{"compound": "TiZr3N4", "space_group": "I4/mmm, #139", "method": "DFT (PBEsol)", "cell volume [Å³]": 360.9, "number of formula units Z": 4, "volume per atom [Å³]": 11.28}
{"compound": "SnTiCa2O6", "space_group": "P4/mmm, #123", "method": "DFT (PBEsol)", "conventional cell volume (Z = 1) [Å³]": 122.2}